compound, space group, functional, energy above hull [meV/atom], cohesive energy [eV/atom], states at Fermi level [per eV per atom], unenhanced Sommerfeld coefficient [mJ/(mol K²)], density [g/cm³]
In2CuZr, P4/mmm, r2SCAN, 40, 3.87, 0.34, 3.24, 8.23
Ga8MnSc2, P4/mmm, r2SCAN, 8, 3.51, 0.35, 9.1, 6.34